formula	space group	case	functional	remark	result
O6 Sc2 Te1	P4₂/mnm, #136	-	r²SCAN	-	EFG Vzz (Sc) 2.41 ×10²¹ V/m²; Sc quadrupolar asymmetry parameter ηQ 0.00; magnitude of the Sc quadrupole coupling constant 12.8 MHz; maximum scandium nuclear quadrupole resonance (NQR) frequency 2.75 MHz; EFG Vzz (Te) -2.86 ×10²¹ V/m²; Te quadrupolar asymmetry parameter ηQ 0.88
CaCuO2	P4/mmm	-	r²SCAN	-	average Ca Bader charge 1.58 e; average Cu Bader charge 1.01 e; average O Bader charge -1.29 e
Al2O3	Pna21	Be on Al's site, site 4a at 0.18 0.35 0.2	r²SCAN with HSE06 band edges	further charges may be stable	spectral width of the emission at T = 300 K (e⁻ capture, initial q = 0) 0.82 eV
TiZn2Ga	P4/mmm	no spin	r²SCAN	-	theoretical energy band gap 0.00 eV
Bi2 Ca1 O4	C2/m, #12	-	r²SCAN+rVV10	-	C46 8.9 GPa
Al2 Cr1 O5	C2/c, #15	at 300 K	r²SCAN+U	-	κL,a 14 W/mK; lattice contribution to the b-axis thermal conductivity 14 W/mK; c-axis lattice thermal conductivity 17 W/mK
Ca₃BiN(110) [Pm-3m]/Sr₃SiO(100) [Pnma] interface	-	-	r²SCAN+rVV10 with HSE06 band edges	-	barrier height for electrons going from Sr₃SiO to Ca₃BiN 0.04 eV
C₁₄H₉CuNO₅	P2₁, #4	-	r²SCAN+rVV10 shifted to the HSE06 gap	-	refractive index n (λ → ∞) 1.81; ε∞ 3.27; refractive index at 589 nm 1.85; optical birefringence (λ → ∞) 0.069; birefringence value (Δn) at λ = 589 nm 0.084; Vd 24
VB(010) [Cmcm] grown on Hf₃Te₂(001) [I4/mmm]	-	-	r²SCAN+rVV10	-	separation work 1.69 J/m^2; shortest distance across the interface 2.54 angstrom; V_CPD 0.182 eV
Cd1 Ge1 In2 N4	Pmn2₁, #31	-	r²SCAN	-	enthalpy of formation -0.11 eV per atom
Ca2RhAs2	C2/m	-	r²SCAN	-	C46 2.8 GPa
Au2HfAl	P63/mmc	-	r²SCAN	-	N_5d(EF) of Au in states/(eV·Au atom) 0.13; N_5d(EF) of Hf in states/(eV·Hf atom) 0.92; N_3p(EF) of Al in states/(eV·Al atom) 0.41
Cd1 Ga2 Hf1 O6	P-3m1, #164	(11-20) surface, 6.8 Å film	HISS	-	surface electron affinity χ 3.00 eV
Mo1 N1 Ta1	P4/nmm, #129	(101) surface, 11.4 Å film	PET-MAD-S 1.6 (machine-learned potential)	-	specific surface energy 3.37 J/m^2
Ca2 Pd1 Si1	P2₁/m, #11	-	the RPA on formation and cohesion (on r²SCAN's orbitals)	-	E_coh (RPA) 3.37 eV per atom; RPA energy of formation ΔEf -0.581 eV per atom
Te2 Ti1	R-3m, #166	-	r²SCAN	-	electron–phonon coupling constant λ 0.34; partial λ of the lowest three phonon branches relative to λ_tot 26 %; superconducting Tc 0.00 K; anisotropic superconducting transition temperature 0.23 K; phonon-enhanced Sommerfeld coefficient 4.3 mJ/(K² mol of formula units); N(EF) for both spins 0.45 per eV per atom
SrSn2Se4	I222	-	r²SCAN+rVV10	-	EFG Vzz (Sr) -3.23 ×10²¹ V/m²; Sr quadrupolar asymmetry parameter ηQ 0.58; magnitude of the Sr quadrupole coupling constant 23.8 MHz; maximum strontium nuclear quadrupole resonance (NQR) frequency 3.86 MHz; EFG Vzz (Se) 27.3 ×10²¹ V/m²; Se quadrupolar asymmetry parameter ηQ 0.82
As2 Eu1 Mg2	P-3m1, #164	-1% biaxial strain in the (0001) plane	GGA-PBEsol	-	mean atomic volume 23.1 Å³ per atom
O17 Pb15 Ti1	Pmm2, #25	-	r²SCAN+rVV10 and r²SCAN	-	frequency of the most intense IR-active phonon 272 cm^-1; intensity of the strongest IR band 10683 km/mol; sum of IR intensities 30598 km/mol; highest longitudinal-optic (LO) polar mode frequency 791 cm^-1
PdNi2Sn4	C2/m	-	LDA	doubtful: it includes the strain energy of another functional's geometry	enthalpy of formation -0.29 eV per atom
Ag1 Al4 Pt3 Y2	P-4m2, #115	-	r²SCAN	-	average Y Bader charge 1.80 e; average Pt Bader charge -3.18 e; average Ag Bader charge -1.10 e; average Al Bader charge 1.76 e
orthorhombic carnegieite NaAlSiO₄	-	Na vacancy defect, site 4a at 0.02 0.05 0, in the growth that favours it most	r²SCAN with HSE06 band edges	further charges may be stable	formation energy at the VBM for charge state 0 1.96 eV; formation energy at the VBM for charge state -1 3.90 eV
Al(111) [Fm-3m] grown on RuGa₂(111) [Fddd], coincidence cell 3	-	-	r²SCAN+rVV10	-	shortest distance across the interface 2.53 angstrom; interface dipole Δ -0.431 eV
Al3 C3 W4 Zr2	C2/c, #15	-	r²SCAN	-	free-carrier plasma frequency 2.17 eV; RMS Fermi velocity 2.34 ×10⁵ m/s; interconnect figure of merit ρλ 26.4 ×10⁻¹⁶ Ω m²; lowest Drude plasma frequency 1.77 eV; maximum plasma energy ħω_p 2.54 eV; ρ0λ along the best axis 19.5 ×10⁻¹⁶ Ω m²
As4 Hf1 Ni2 Pd2 Ti2	Pm, #6	-	r²SCAN	-	shortest Ni–As bond length 2.34 angstrom; shortest Pd–As bond length 2.44 angstrom; shortest Hf–As bond length 2.58 angstrom; shortest Ti–As bond length 2.59 angstrom
tetragonal YOF	P4/nmm, #129	-	r²SCAN	-	static k value 13.6
In5 N2 P1 Sb2	Cm, #8	-	rev-vdW-DF2	-	mean density of states in a window of roughly ±0.4 eV centred on EF 0.193 states/eV per atom
Li6OsN4	P42/nmc	-	r²SCAN	-	maximum on-site magnetic moment 0.63 μB; saturation magnetic polarisation Js 0.00 T; energy advantage of parallel spin alignment over the best alternative arrangement -13 meV per magnetic atom
Ag1 Al1 Cd1 Te3	Cm, #8	-	HSE06	-	theoretical min. direct gap 1.34 eV; theoretical fundamental gap including spin–orbit effects 1.21 eV
Co1 In5 Zr1	P4/mmm, #123	-	r²SCAN	-	ε′(633 nm) 9.1; imaginary part of the dielectric function at 633 nm 22
Bi2 In4 P1 Sb1	P-4m2, #115	-	r²SCAN	-	enthalpy of formation -0.14 eV per atom
parawollastonite (CaSiO3)	P21/c	C on O's site, site 4e at 0.27 0.12 0.39	r²SCAN with HSE06 band edges	-	FWHM at 300 K of the luminescence from hole capture by a centre of charge -1 0.75 eV